1. CuMgVO4 [Cmcm], interstitial H atom (H_i), in the growth that favours it most: r2SCAN with HSE06 band edges formation energy at the VBM for charge state +1 -0.01 eV, formation energy at the VBM for charge state -1 4.36 eV
2. La4Al2O9 [P21/c], Cl dopant on an O site (Cl_O), site 4e at 0.43 0 0.11, in the growth that favours it most: r2SCAN with HSE06 band edges (remark: further charges may be stable) formation energy at the VBM for charge state +1 -2.67 eV
3. Pb3ZrTi2O9 [Cm], Al dopant on a Ti site (Al_Ti), site 2a at 0.31 0 0.82, in the growth that favours it most: r2SCAN with HSE06 band edges formation energy at the VBM for charge state +1 1.30 eV, formation energy at the VBM for charge state -1 1.72 eV
4. PdGeS3 [C2/m], S antisite on the Ge site (S_Ge), in the growth that favours it most: r2SCAN+rVV10 with HSE06 band edges (remark: further charges may be stable) formation energy at the VBM for charge state +2 2.25 eV, formation energy at the VBM for charge state +1 1.46 eV, formation energy at the VBM for charge state 0 2.45 eV
5. Cu2MoO4 [Fddd], native O interstitial (O_i), in the growth that favours it most: r2SCAN with HSE06 band edges (remark: further charges may be stable) formation energy at the VBM for charge state -1 2.10 eV, formation energy at the VBM for charge state -2 3.78 eV
6. LiSi2N3 [Cmc21], P dopant on a Si site (P_Si), in the growth that favours it most: r2SCAN with HSE06 band edges (remark: further charges may be stable) formation energy at the VBM for charge state +1 -2.13 eV, formation energy at the VBM for charge state 0 3.11 eV, formation energy at the VBM for charge state -1 7.27 eV, formation energy at the VBM for charge state -2 12.89 eV, formation energy at the VBM for charge state -3 18.43 eV
7. ZnBeTe2 [Pmn21], Mn dopant on a Zn site (Mn_Zn), in the growth that favours it most: r2SCAN+rVV10 with HSE06 band edges formation energy at the VBM for charge state -1 2.65 eV, formation energy at the VBM for charge state -2 5.96 eV
8. α-magnesium silver antimonide, O dopant on a Sb site (O_Sb), in the growth that favours it most: r2SCAN with HSE06 band edges formation energy at the VBM for charge state -1 2.54 eV
9. Sr4BiI5 [C2/m], I vacancy (V_I), site 4i at 0.33 0 0.65, in the growth that favours it most: r2SCAN+rVV10 with HSE06 band edges formation energy at the VBM for charge state +1 -0.34 eV, formation energy at the VBM for charge state 0 0.74 eV, formation energy at the VBM for charge state -1 2.94 eV
10. Sr6SeS5 [C2/m], Fe dopant on a Sr site (Fe_Sr), site 8j at 0.25 0.33 0.75, in the growth that favours it most: r2SCAN+rVV10 with HSE06 band edges formation energy at the VBM for charge state +3 0.38 eV, formation energy at the VBM for charge state +2 0.36 eV, formation energy at the VBM for charge state +1 0.25 eV, formation energy at the VBM for charge state 0 1.47 eV, formation energy at the VBM for charge state -1 4.24 eV
11. Ba2Ge [Pnma], C on Ge's site, in the growth that favours it most: r2SCAN with HSE06 band edges (remark: further charges may be stable) formation energy at the VBM for charge state +3 2.16 eV, formation energy at the VBM for charge state +2 1.82 eV, formation energy at the VBM for charge state +1 1.85 eV
12. Cd3O2S [Cc], interstitial H, in the growth that favours it most: r2SCAN with HSE06 band edges formation energy at the VBM for charge state +1 -1.18 eV, formation energy at the VBM for charge state 0 -0.05 eV
13. 2H-YCuO2 [P63/mmc], interstitial Cu, in the growth that favours it most: r2SCAN with HSE06 band edges (remark: further charges may be stable) formation energy at the VBM for charge state +1 0.06 eV, formation energy at the VBM for charge state 0 2.75 eV
14. NaCaSiO3(OH) [P21], Li dopant on a Ca site (Li_Ca), in the growth that favours it most: r2SCAN with HSE06 band edges (remark: further charges may be stable) formation energy at the VBM for charge state 0 1.69 eV, formation energy at the VBM for charge state -1 3.64 eV
15. Ba2ZnN2 [I4/mmm], Al dopant on a Zn site (Al_Zn), in the growth that favours it most: r2SCAN with HSE06 band edges formation energy at the VBM for charge state +1 0.68 eV, formation energy at the VBM for charge state 0 1.66 eV, formation energy at the VBM for charge state -1 3.04 eV
16. zinc oxide [P63mc], Al dopant on a Zn site (Al_Zn), site 2b at 1/3 2/3 0.17, in the growth that favours it most: r2SCAN with HSE06 band edges (remark: further charges may be stable) formation energy at the VBM for charge state +1 -2.28 eV
17. beta-magnesium molybdate [C2/m], O vacancy (V_O), site 8j at 0.14 0.36 0.61, in the growth that favours it most: r2SCAN with HSE06 band edges formation energy at the VBM for charge state +2 -4.01 eV, formation energy at the VBM for charge state +1 -1.20 eV, formation energy at the VBM for charge state 0 2.27 eV
18. Ca4Ta2O9 [P21/c], interstitial Ca, in the growth that favours it most: r2SCAN with HSE06 band edges (remark: further charges may be stable) formation energy at the VBM for charge state +2 -3.96 eV
19. orthorhombic magnesium tin nitride, C dopant on a N site (C_N), site 4a at 0.08 0.62 0.38, in equilibrium with the phases into which the crystal would decompose: r2SCAN with HSE06 band edges formation energy at the VBM for charge state +2 4.38 eV, formation energy at the VBM for charge state +1 3.73 eV, formation energy at the VBM for charge state 0 4.27 eV, formation energy at the VBM for charge state -1 5.92 eV
20. Ag3Cu3P2S8 [P1], N dopant on a S site (N_S), site 1a at 0.4 0.5 0.78, in the growth that favours it most: r2SCAN with HSE06 band edges formation energy at the VBM for charge state 0 2.70 eV, formation energy at the VBM for charge state -1 2.83 eV
21. Ag2GeS3 [Cmc21], interstitial H, in the growth that favours it most: r2SCAN with HSE06 band edges formation energy at the VBM for charge state +1 0.25 eV, formation energy at the VBM for charge state 0 1.69 eV, formation energy at the VBM for charge state -1 2.71 eV
22. monoclinic double perovskite Sr2CaMoO6, interstitial H atom (H_i), in the growth that favours it most: r2SCAN with HSE06 band edges (remark: further charges may be stable) formation energy at the VBM for charge state +1 -2.15 eV, formation energy at the VBM for charge state 0 0.94 eV
23. SrCu2GeS4 [P3221], Cu antisite on the Ge site (Cu_Ge), in the growth that favours it most: r2SCAN with HSE06 band edges formation energy at the VBM for charge state -2 3.55 eV, formation energy at the VBM for charge state -3 5.61 eV
24. cubic BaF2 [Fm-3m], Na on Ba's site, in the growth that favours it most: r2SCAN with HSE06 band edges (remark: further charges may be stable) formation energy at the VBM for charge state -1 3.65 eV